NbTiAl10 (P312)
functional: PET-OMat-S (machine-learned potential)
cell volume: 195.3 Å³
number of atoms in the cell: 12
volume per atom: 16.27 Å³

GeSCl2 (No. 52)
functional: DFT-r2SCAN
unit cell volume: 491.0 Å³
number of atoms in the cell: 16

ScTi2N3 (Immm)
functional: DFT-r2SCAN
unit-cell volume (12 atoms): 120.2 Å³

YMgPd5P2 (No. 123)
functional: DFT-r2SCAN
unit cell volume (9 atoms): 142.1 Å³
volume per atom: 15.79 Å³

Sr4SnN4 (No. 2)
functional: DFT-r2SCAN
unit cell volume (Z = 2): 347.9 Å³

TiNb3 (Fm-3m)
functional: DFT-r2SCAN
unit cell volume: 283.8 Å³
number of formula units Z: 4

Ba2HfPtO6 (No. 225)
functional: PET-OMat-S (machine-learned potential)
cell volume V (Z = 4): 562.3 Å³

AlB2-type HfB2 (P6/mmm)
functional: DFT-PBE
unit cell volume: 29.97 Å³
number of formula units Z: 1

Sc5PdAu4 (P4/mmm)
functional: DFT-r2SCAN
conventional cell volume (Z = 1): 190.9 Å³

ZnPtO2 (No. 131)
functional: DFT-r2SCAN
unit cell volume (8 atoms): 99.36 Å³

EuH2 (europium(II) hydride) (No. 62)
functional: DFT-r2SCAN
unit-cell volume (Z = 4): 160.3 Å³

LiLaRhSi2 (No. 22)
functional: DFT-r2SCAN
unit cell volume (Z = 4): 357.1 Å³